DFT results

compound & space group & functional & remark & result \\
\hline
RbTlCr2O8 & C2/m & r2SCAN+rVV10 & - & unit cell volume 393.1 Å³; number of atoms in the cell 24 \\
CuYS2 & R-3m, #166 & DFT-PBEsol & - & unit cell volume (hexagonal axes, Z = 3) 297.1 Å³; volume per atom 24.76 Å³ \\
YSrF5 & C2/m, #12 & DFT-HSE06 & - & cell volume (Z = 2) 278.6 Å³; volume per atom 19.90 Å³ \\
AgW3 & Immm, #71 & DFT-r2SCAN & - & cell volume V (8 atoms) 129.4 Å³ \\
TaFeNiAl & F-43m & DFT-r2SCAN & - & cell volume (Z = 4) 210.6 Å³; volume per atom 13.16 Å³ \\
CoBaNaH6 & F-43m, #216 & LC-ωPBE & - & unit cell volume 430.5 Å³; number of formula units Z 4 \\
WMoSi2C4 & P3m1 & r2SCAN-L & - & volume of the conventional unit cell 92.36 Å³; number of atoms in the cell 8 \\
MoNbCSi & Pmm2, #25 & DFT-PBEsol & - & conventional cell volume (Z = 1) 53.23 Å³ \\
VK2Cl3F & Immm, #71 & PET-OMat-S (machine-learned potential) & not the ground state & cell volume (14 atoms) 346.8 Å³ \\
orthorhombic PtSi & Pnma & MACE-MPA-0 (machine-learned potential) & - & unit cell volume 121.4 Å³; number of formula units Z 4 \\
WSnNa6O8 & P2, #3 & PET-OMat-S (machine-learned potential) & - & volume of the unit cell (Z = 1) 204.9 Å³ \\
Pb3MoO6 & C2/c & DFT-HSE06 & - & cell volume (Z = 8) 1471 Å³ \\
BaSrLaNbO6 & Cm & DFT-r2SCAN & - & unit cell volume 313.4 Å³; number of atoms in the cell 20; volume per atom 15.67 Å³ \\
V2AuC & R-3m & PET-OMat-S (machine-learned potential) & - & unit cell volume (hexagonal axes) 151.2 Å³; number of formula units Z 3 \\
CrTiSi3C5 & P3m1 & DFT-PBEsol & - & volume of the conventional unit cell (10 atoms) 109.7 Å³ \\
Nb8O56P15 & P1, #1 & DFT-r2SCAN & - & unit-cell volume 1073 Å³; number of formula units Z 1; volume per atom 13.58 Å³ \\
Ru4WTa5 & P4/mmm, #123 & r2SCAN+SOC & - & conventional cell volume (10 atoms) 159.4 Å³; volume per atom 15.94 Å³ \\
Sc2CaTe4 & I422, #97 & DFT-PBEsol & - & cell volume 449.1 Å³; number of formula units Z 2 \\
InH3 & R-3c & DFT-r2SCAN & - & volume of the unit cell (hexagonal axes) 288.7 Å³; number of formula units Z 6 \\
In2Co & Fm-3m, #225 & AM05 & - & volume of the unit cell (Z = 4) 227.9 Å³; volume per atom 18.99 Å³ \\
NiPtO4 & P2/m, #10 & r2SCAN+D3(BJ) & - & unit cell volume 64.33 Å³; number of formula units Z 1; volume per atom 10.72 Å³ \\
AuZn2Pd & P4/mmm & TM & - & cell volume 58.13 Å³; number of formula units Z 1 \\
Sr2CuWO6 & I4/m & r2SCAN+rVV10 & - & cell volume V (Z = 2) 245.4 Å³ \\
Mn2Li2PAs & P4mm, #99 & MACE-MPA-0 (machine-learned potential) & - & cell volume V (6 atoms) 86.27 Å³; volume per atom 14.38 Å³ \\